Calculations on C10H8ClMnN3O2 (No. 2) with r²SCAN+rVV10 yield an energy above the convex hull of 226 meV/atom, an atomization energy per atom of 5.12 eV atom⁻¹ and a crystal density of 1.81 g/cm³.

Calculations on KCu(SO4)2 (No. 12) with r2SCAN yield an energy above the convex hull of 46 meV/atom, an atomization energy per atom of 4.18 eV atom⁻¹ and a crystal density of 3.03 g/cm³.

Calculations on Ga8BiAs7 (No. 216) with r2SCAN yield an energy above the convex hull of 37 meV/atom, an atomization energy per atom of 3.18 eV atom⁻¹, a crystal density of 5.63 g/cm³, a formation enthalpy with spin-orbit coupling of -0.359 eV atom⁻¹ and a D(EF) with spin-orbit interaction of 0.004 per eV per atom.

With r²SCAN+U, we obtain for wurtzite CoO an energy above the convex hull of 0.0 meV/atom and a crystal density of 5.21 g/cm³. Experimentally, CoO (rock salt, Fm-3m) has a density of 6.44 g/cm³ (303 K, X-ray density).

Calculations on K(HF)(H2PO4) (P21/c) with r2SCAN yield an energy above the convex hull of 0.0 meV/atom, an atomization energy per atom of 4.27 eV atom⁻¹ and a crystal density of 2.30 g/cm³.

Calculations on Cs3NaCa2F9 (No. 164) with r2SCAN yield an energy above the convex hull of 50 meV/atom, an atomization energy per atom of 4.26 eV atom⁻¹ and a crystal density of 4.03 g/cm³.

Calculations on ordered inverse spinel MgGa2O4 (No. 91) with r2SCAN yield an energy above the convex hull of 0.0 meV/atom, an atomization energy per atom of 5.07 eV atom⁻¹ and a crystal density of 5.35 g/cm³. In experiments on MgGa2O4 (spinel, Fd-3m), the density is 5.317 g/cm³ (single crystal, X-ray density).

With r²SCAN+rVV10, we obtain for Rb3I2Br (No. 71) an energy above the convex hull of 8 meV/atom, an atomization energy per atom of 2.94 eV atom⁻¹, a crystal density of 3.57 g/cm³ and a formation enthalpy with spin-orbit coupling of -1.784 eV atom⁻¹.

With r2SCAN, we obtain for Li2NbF6 (No. 162) an energy above the convex hull of 2 meV/atom, an atomization energy per atom of 4.91 eV atom⁻¹ and a crystal density of 3.79 g/cm³.

With r²SCAN+rVV10, we obtain for CsYCuBr6 (P1) an energy above the convex hull of 57 meV/atom, an atomization energy per atom of 3.54 eV atom⁻¹ and a crystal density of 4.29 g/cm³.

Calculations on K2AgLaBr6 (P21/c) with r²SCAN+rVV10 yield an energy above the convex hull of 52 meV/atom, an atomization energy per atom of 3.59 eV atom⁻¹ and a crystal density of 4.08 g/cm³.

Calculations on AcRuTlH6 (P3m1) with r2SCAN yield an energy above the convex hull of 0.0 meV/atom, an atomization energy per atom of 3.24 eV atom⁻¹, a crystal density of 8.52 g/cm³ and a formation enthalpy with spin-orbit coupling of -0.351 eV atom⁻¹.

Calculations on C2H5FeN2O3S (No. 15) with r²SCAN+rVV10 yield an energy above the convex hull of 457 meV/atom, an atomization energy per atom of 4.13 eV atom⁻¹ and a crystal density of 2.16 g/cm³.

With r2SCAN, we obtain for U3Ni3Sb4 (No. 220) an energy above the convex hull of 0.0 meV/atom, an atomization energy per atom of 4.70 eV atom⁻¹, a crystal density of 10.9 g/cm³ and a formation enthalpy with spin-orbit coupling of -0.655 eV atom⁻¹.

With r2SCAN, we obtain for RbLaF4 (No. 62) an energy above the convex hull of 0.0 meV/atom, an atomization energy per atom of 5.37 eV atom⁻¹ and a crystal density of 4.96 g/cm³.

With r²SCAN+rVV10, we obtain for C10H10N2O7S2Zn2 (No. 15) an energy above the convex hull of 241 meV/atom, an atomization energy per atom of 4.75 eV atom⁻¹ and a crystal density of 2.15 g/cm³.